| Crystal | Symmetry | Functional | Distance to the next valence band [eV] |
|---|---|---|---|
| Tm₃CuO₆ | P-1 | r2SCAN | 0.18 |
| NdSmGeBr₂ | P3m1 | r2SCAN+rVV10 | 0.00 |
| Sr₄N₂IF | R-3m | r2SCAN | 0.00 |
| Dy₃(SeO₃)₄F | P6₃mc | r2SCAN | 0.09 |
| ZrN₂I₄ | P-1 | r2SCAN+rVV10 | 0.33 |
| SrCaIn₂Br₆ | R3 | r2SCAN+rVV10 | 0.03 |
| RbAuBr₃ | C2/m | r2SCAN+rVV10 | 0.74 |
| C₂₀H₁₄O₂S₂ | C2/c | r2SCAN+rVV10 | 0.00 |
| Fr₂TlScF₆ | Fm-3m | r2SCAN | 1.63 |
| TlInAt₂ | R-3m | r2SCAN+rVV10 | 1.61 |
| BaDy₂Se₄ | Pnma | r2SCAN+rVV10 | 0.03 |